Q: What does WC give for H4Li3Na in Pm-3m, #221 (remark: doubtful: it includes the strain energy of another functional's geometry)?
A: The energy of mixing from LiH and NaH in the Fm-3m structure is 57.67 meV/atom.